First-principles data

r2SCAN gives HfTaAsP (P-6m2) a cell volume per atom of 17.8 A^3/atom.

In the lab, SiO2 (amorphous) shows a band gap of 9.3 eV (photoconductivity). GW (G₀W₀@r2SCAN) predicts that orthorhombic silicon(IV) oxide (#72) has a calculated E_gap of 8.85 eV.

r2SCAN predicts that a thin film exposing the (100) face of SrCuZnGe₂ (about 9 Å thick (on the ordered crystal's own axes), with In for the outermost Zn) has a work function Φ of 3.83 eV.

r2SCAN+rVV10 predicts that a film of Cu₂SnTe₃ (010) on YCuS₂ (100), coincidence cell 2 (remark: this method failed a lab check: work of separation) has a work of separation per unit area of 0.257 J m-2.

r2SCAN with spin–orbit coupling gives holes in Cu2AlBSe4 (I-4) a Seebeck coefficient (1e+18 cm⁻³ doping, 300 K) of 503 μV/K, a Seebeck coefficient (1e+19 cm⁻³ doping, 300 K) of 314 μV/K, a Seebeck coefficient (1e+20 cm⁻³ doping, 300 K) of 166 μV/K and a Seebeck coefficient (1e+21 cm⁻³ doping, 300 K) of 80 μV/K.

r2SCAN+rVV10 predicts that tetragonal ordered ZnTe₀.₅Se₀.₅ (#122) has an avg. Bader charge (Zn) of 0.71 e, an avg. Bader charge (Te) of -0.60 e and an avg. Bader charge (Se) of -0.82 e.

HSE06 predicts that In on Ga's site next to a vacancy of O in β-Ga2O3 (C2/m) (remark: shallow levels aren't counted) has a most positive stable charge state of 2 e and a lowest stable q of 0 e.

rev-vdW-DF2 predicts that neutral B in an interstitial position in rhombohedral Zr₃N (#167) (32-atom cell) has a density of states N(E) averaged over approximately E_F ± 0.4 eV of 0.777 states/eV per atom.

r2SCAN predicts that orthorhombic TiPdZn₆ (#38) has a Ti 3d electron count per atom (filled states) of 3.4, a centre of gravity of the occupied Ti 3d states with respect to the Fermi energy of -1.47 eV, a Pd 4d electron count per atom (filled states) of 9.6, a centre of gravity of the occupied Pd 4d states with respect to the Fermi energy of -3.34 eV, a Zn 3d electron count per atom (filled states) of 10 and a centre of gravity of the occupied Zn 3d states with respect to the Fermi energy of -7.68 eV.

r2SCAN predicts that monoclinic Ca₂ZnIn₂ (#12) has a C_abs/V of a small sphere in water (400–700 nm) of 22 μm²/μm³ and a C_abs/V of a small sphere in water (700–1350 nm) of 5.4 μm²/μm³.

r2SCAN+rVV10 gives monoclinic LaAcTh₂Sb₄ (#10) a CIE 1976 lightness of 67, an a* of -2, a b* value of -4 and a CIE 1976 a,b chroma of 5.

r2SCAN+rVV10 shifted to the HSE06 gap predicts that rhombohedral KYSe₂ (#166) has a direct-transition absorption onset at α = 1 × 10⁴ cm⁻¹ of 3.67 eV, a calculated onset energy in excess of the band gap E_g of 0.90 eV, a direct-transition absorption onset at α = 10 × 10⁴ cm⁻¹ of 3.73 eV, a coefficient of direct absorption for 589 nm light of 0.00 per μm and an ideal PCE at 0.5 μm absorber thickness (direct transitions only) of 0.5 %.

r2SCAN+rVV10 predicts that triclinic C₈H₇O₉Tb (#2) (remark: 4f levels left out) has a formation energy relative to the convex hull of 125 meV atom⁻¹ and a ρ of 2.93 g/cm3.

Stillinger-Weber (force field) predicts that orthorhombic Cd₄HgSeTe₄ (#44) has a bulk elastic modulus of 44 GPa.

rVV10 gives HfZrSnTe6 (P3m1) a lowest optical phonon frequency at Γ (imaginary shown as negative) of 15.36 cm-1.

TM gives Ca-site Ce in orthorhombic perovskite calcium titanium trioxide (1 in 8) (remark: doubtful) a cell spin magnetic moment of 0.442 μB and a largest on-site spin moment of 0.735 μB.

As measured, Mo2C (Pbcn) has a formation enthalpy of -52.3 kJ/mol (orthorhombic, 298 K). B3LYP predicts that orthorhombic molybdenum hemicarbide has a formation energy of -0.06 eV/atom.

r2SCAN shifted to the HSE06 gap gives Rb3AuSi4 (Pmmn) a calculated onset energy in excess of the band gap E_g of 0.26 eV, a direct-transition absorption onset at α = 10 × 10⁴ cm⁻¹ of 1.62 eV and an ideal PCE at 0.5 μm absorber thickness (direct transitions only) of 24.6 %.

HSE06 predicts that monoclinic HfMo₃Cl₁₀ (#12) has a calculated E_gap of 3.90 eV.

r2SCAN gives tetragonal La₄AuZn₃ (#123) a NN La–Zn separation of 3.23 angstrom and a NN La–Au separation of 3.26 angstrom.

r2SCAN gives orthorhombic LiDyO₂ (#62) (at 300 K) an intragrain lattice thermal conductivity along a for a grain size of 100 nm of 3.2 W/mK, a phonon thermal conductivity in the b direction inside one 100 nm grain of 5.6 W/mK and a lattice thermal conductivity along the c axis within a single 100 nm grain of 2.7 W/mK.

r2SCAN+rVV10 gives monoclinic Mg₂CdSe₃ (#9) an electron density-of-states effective mass of 0.20 m_e, a valence-band DOS effective mass of 2.95 m_e, a minimum CB to CB+1 separation ΔE_min around the CBM of 1.39 eV, an electron effective mass in the lightest direction of 0.20 m_e, an effective electron mass m_n* in the direction of largest mass of 0.20 m_e and an energy of the lowest opposite-spin conduction state above the conduction band minimum of 0.00 eV.

mBEEF predicts that orthorhombic Si₃C (#44) has a density of states N(E) averaged over approximately E_F ± 0.2 eV of 0.086 states/eV per atom.

r2SCAN+rVV10 predicts that a film of AlN (112̄0) on BeSe (100), coincidence cell 2 has a work of separation per unit area of 2.09 J m-2, a shortest nearest-neighbor distance across the interface of 1.61 angstrom and an interface dipole Δ of -0.169 eV.